According to r²SCAN+U, BaFe₂(P₂O₇)₂ (C2/c) (at 600 kelvin) has a lattice thermal conductivity of 1.1 W/(m K), an isotopically pure lattice thermal conductivity of 1.1 W/(m K), a lattice thermal conductivity in 100 nm grains of 1.1 W/(m K), a lattice thermal diffusivity of 0.40 mm²/s, an isochoric heat capacity of 2.84 MJ/(m³ K) and a heat capacity weighted anharmonic linewidth percent of frequency of 5.5.

According to r2SCAN meta-GGA, Ca₃BCNCl₂ (Pnma) (at 300 kelvin) has a lattice thermal conductivity (a) of 1.7 W/(m K), a lattice thermal conductivity (b) of 5.7 W/(m K) and a lattice thermal conductivity (c) of 2.3 W/(m K).

According to r²SCAN+rVV10, MgAl₂Te₃Se (P1) (at 600 kelvin) has a lattice thermal conductivity (a) of 2.4 W/(m K), a lattice thermal conductivity (b) of 2.5 W/(m K) and a lattice thermal conductivity (c) of 3.0 W/(m K).

According to r2SCAN meta-GGA, Mo₃B₂ (P4/mbm) (at 600 kelvin) (remark: metallic, and in good metals electrons carry most of the heat; by r2SCAN, their part is 34 W/(m K) at 300 K; the lattice part leaves out scattering by electrons, so may be too high) has a lattice thermal conductivity of 18 W/(m K), an isotopically pure lattice thermal conductivity of 29 W/(m K), a lattice thermal conductivity in 100 nm grains of 13 W/(m K), a lattice thermal diffusivity of 5.2 mm²/s, an isochoric heat capacity of 3.42 MJ/(m³ K) and a heat capacity weighted anharmonic linewidth percent of frequency of 0.44.

At the r2SCAN meta-GGA level, MgO (Fm-3m) (at 600 K) shows a lattice thermal conductivity of 26 W/(m K), an isotopically pure lattice thermal conductivity of 27 W/(m K), a lattice thermal conductivity in 100 nm grains of 18 W/(m K), a lattice thermal diffusivity of 6.2 mm²/s, an isochoric heat capacity of 4.11 MJ/(m³ K) and a heat capacity weighted anharmonic linewidth percent of frequency of 2.0.

At the r2SCAN meta-GGA level, α-magnesium pyrovanadate (at 300 kelvin) shows a lattice thermal conductivity (a) of 6.6 W/(m K), a lattice thermal conductivity (b) of 7.4 W/(m K) and a lattice thermal conductivity (c) of 6.6 W/(m K).

At the r²SCAN+rVV10 level, ThSe3 (P21/m) (at 600 K) shows a lattice thermal conductivity (a) of 1.4 W/(m K), a lattice thermal conductivity (b) of 2.1 W/(m K) and a lattice thermal conductivity (c) of 0.37 W/(m K).

According to r2SCAN meta-GGA, SrAl4O7 (Pmn21) (at 300 K) has a lattice thermal conductivity (a) of 1.2 W/(m K), a lattice thermal conductivity (b) of 2.2 W/(m K) and a lattice thermal conductivity (c) of 2.5 W/(m K).

According to r²SCAN+rVV10, rock-salt barium sulfide (at 300 kelvin) has a lattice thermal conductivity of 8.4 W/(m K), an isotopically pure lattice thermal conductivity of 8.4 W/(m K), a lattice thermal conductivity in 100 nm grains of 3.8 W/(m K), a lattice thermal diffusivity of 6.8 mm²/s, an isochoric heat capacity of 1.22 MJ/(m³ K) and a heat capacity weighted anharmonic linewidth percent of frequency of 2.4.

According to r²SCAN+U, Ag2FeInO4 (P-3m1) (at 600 K) has a lattice thermal conductivity (a) of 6.1 W/(m K), a lattice thermal conductivity (b) of 6.1 W/(m K) and a lattice thermal conductivity (c) of 8.2 W/(m K).

At the r2SCAN meta-GGA level, Sr₄Hf₃SnO₁₂ (P1̄) (at 600 kelvin) shows a lattice thermal conductivity (a) of 2.5 W/(m K), a lattice thermal conductivity (b) of 2.4 W/(m K) and a lattice thermal conductivity (c) of 2.4 W/(m K).

According to r2SCAN meta-GGA, Mn₂CrGeS₆ (R3) (at 600 kelvin) (remark: metallic, and in good metals electrons carry most of the heat; the lattice part leaves out scattering by electrons, so may be too high) has a lattice thermal conductivity (a) of 1.8 W/(m K), a lattice thermal conductivity (b) of 1.8 W/(m K) and a lattice thermal conductivity (c) of 1.8 W/(m K).

According to r²SCAN+U, LiMn₄O₈ (P2₁2₁2₁) (at 300 kelvin) has a lattice thermal conductivity of 14 W/(m K), an isotopically pure lattice thermal conductivity of 14 W/(m K), a lattice thermal conductivity in 100 nm grains of 6.6 W/(m K), a lattice thermal diffusivity of 5.0 mm²/s, an isochoric heat capacity of 2.78 MJ/(m³ K) and a heat capacity weighted anharmonic linewidth percent of frequency of 0.95.

At the r²SCAN+U level, SrFe₂O₄ (P2₁/m) (at 300 kelvin) shows a lattice thermal conductivity (a) of 8.4 W/(m K), a lattice thermal conductivity (b) of 8.0 W/(m K) and a lattice thermal conductivity (c) of 5.8 W/(m K).

At the r2SCAN meta-GGA level, Ba₂AgScO₄ (P4/mmm) (at 300 kelvin) shows a lattice thermal conductivity of 3.4 W/(m K), an isotopically pure lattice thermal conductivity of 3.4 W/(m K), a lattice thermal conductivity in 100 nm grains of 2.6 W/(m K), a lattice thermal diffusivity of 1.7 mm²/s, an isochoric heat capacity of 1.99 MJ/(m³ K) and a heat capacity weighted anharmonic linewidth percent of frequency of 4.7.

According to r²SCAN+rVV10, AlSiS (R3̄m) (at 600 kelvin) has a lattice thermal conductivity (a) of 18 W/(m K), a lattice thermal conductivity (b) of 18 W/(m K) and a lattice thermal conductivity (c) of 1.6 W/(m K).

At the r2SCAN meta-GGA level, MnPd₃O₈ (R3̄m) (at 600 kelvin) shows a lattice thermal conductivity of 28 W/(m K), an isotopically pure lattice thermal conductivity of 29 W/(m K), a lattice thermal conductivity in 100 nm grains of 16 W/(m K), a lattice thermal diffusivity of 9.3 mm²/s, an isochoric heat capacity of 3.02 MJ/(m³ K) and a heat capacity weighted anharmonic linewidth percent of frequency of 0.64.

According to r2SCAN meta-GGA, Mg₆CdZnO₈ (P4/mmm) (at 600 kelvin) has a lattice thermal conductivity (a) of 5.4 W/(m K), a lattice thermal conductivity (b) of 5.4 W/(m K) and a lattice thermal conductivity (c) of 3.4 W/(m K).

According to r2SCAN meta-GGA, LaZrO₂N (Pnma) (at 300 kelvin) has a lattice thermal conductivity (a) of 3.1 W/(m K), a lattice thermal conductivity (b) of 4.2 W/(m K) and a lattice thermal conductivity (c) of 3.4 W/(m K).

According to r²SCAN+U, CaV₂O₅ (Pmmn) (at 300 kelvin) has a lattice thermal conductivity of 6.4 W/(m K), an isotopically pure lattice thermal conductivity of 6.4 W/(m K), a lattice thermal conductivity in 100 nm grains of 5.0 W/(m K), a lattice thermal diffusivity of 2.6 mm²/s, an isochoric heat capacity of 2.44 MJ/(m³ K) and a heat capacity weighted anharmonic linewidth percent of frequency of 1.6.

According to r²SCAN+rVV10, Y2SnTe4 (C2/m) (at 300 K) has a lattice thermal conductivity of 1.2 W/(m K), an isotopically pure lattice thermal conductivity of 1.2 W/(m K), a lattice thermal conductivity in 100 nm grains of 0.89 W/(m K), a lattice thermal diffusivity of 1.0 mm²/s, an isochoric heat capacity of 1.15 MJ/(m³ K) and a heat capacity weighted anharmonic linewidth percent of frequency of 3.1.

According to r2SCAN meta-GGA, Ca₂BiAlO₆ (P2₁/c) (at 600 kelvin) has a lattice thermal conductivity of 2.5 W/(m K), an isotopically pure lattice thermal conductivity of 2.5 W/(m K), a lattice thermal conductivity in 100 nm grains of 2.2 W/(m K), a lattice thermal diffusivity of 0.75 mm²/s, an isochoric heat capacity of 3.30 MJ/(m³ K) and a heat capacity weighted anharmonic linewidth percent of frequency of 5.3.

At the r2SCAN meta-GGA level, sodium calcium pyrophosphate (Na₂CaP₂O₇) (P1̄) (at 300 kelvin) shows a lattice thermal conductivity (a) of 1.4 W/(m K), a lattice thermal conductivity (b) of 1.5 W/(m K) and a lattice thermal conductivity (c) of 1.3 W/(m K).

According to r²SCAN+rVV10, SnP2S6 (R3) (at 600 K) has a lattice thermal conductivity of 2.6 W/(m K), an isotopically pure lattice thermal conductivity of 2.6 W/(m K), a lattice thermal conductivity in 100 nm grains of 1.8 W/(m K), a lattice thermal diffusivity of 1.5 mm²/s, an isochoric heat capacity of 1.75 MJ/(m³ K) and a heat capacity weighted anharmonic linewidth percent of frequency of 2.9.

At the r²SCAN+rVV10 level, praseodymium oxyiodide (PrOI) (P4/nmm) (at 300 kelvin) shows a lattice thermal conductivity (a) of 9.2 W/(m K), a lattice thermal conductivity (b) of 9.2 W/(m K) and a lattice thermal conductivity (c) of 1.1 W/(m K).

At the r²SCAN+U level, MnTaO4 (P-1) (at 300 K) shows a lattice thermal conductivity (a) of 8.4 W/(m K), a lattice thermal conductivity (b) of 10 W/(m K) and a lattice thermal conductivity (c) of 6.6 W/(m K).

At the r²SCAN+U level, Sc₃CrO₆ (R3̄) (at 600 kelvin) shows a lattice thermal conductivity (a) of 8.9 W/(m K), a lattice thermal conductivity (b) of 8.9 W/(m K) and a lattice thermal conductivity (c) of 8.1 W/(m K).

According to r²SCAN+U+rVV10, Fr₃Fe₂Cl₉ (P6₃/mmc) (at 300 kelvin) has a lattice thermal conductivity (a) of 0.67 W/(m K), a lattice thermal conductivity (b) of 0.67 W/(m K) and a lattice thermal conductivity (c) of 0.59 W/(m K).

At the r2SCAN meta-GGA level, calcium hexaborate (CaB₆O₁₀) (P2₁/c) (at 600 kelvin) shows a lattice thermal conductivity (a) of 1.4 W/(m K), a lattice thermal conductivity (b) of 2.2 W/(m K) and a lattice thermal conductivity (c) of 1.6 W/(m K).

According to r²SCAN+rVV10, W3MoSe6S2 (P3m1) (at 600 K) has a lattice thermal conductivity (a) of 34 W/(m K), a lattice thermal conductivity (b) of 34 W/(m K) and a lattice thermal conductivity (c) of 0.72 W/(m K).

At the r2SCAN meta-GGA level, K3B6O10Cl (R3m) (at 300 K) shows a lattice thermal conductivity of 2.0 W/(m K), an isotopically pure lattice thermal conductivity of 2.0 W/(m K), a lattice thermal conductivity in 100 nm grains of 1.7 W/(m K), a lattice thermal diffusivity of 1.1 mm²/s and an isochoric heat capacity of 1.86 MJ/(m³ K).

At the r2SCAN meta-GGA level, CaAg₂F₈ (I422) (at 300 kelvin) shows a lattice thermal conductivity of 1.5 W/(m K), an isotopically pure lattice thermal conductivity of 1.5 W/(m K), a lattice thermal conductivity in 100 nm grains of 1.3 W/(m K), a lattice thermal diffusivity of 0.62 mm²/s, an isochoric heat capacity of 2.41 MJ/(m³ K) and a heat capacity weighted anharmonic linewidth percent of frequency of 4.3.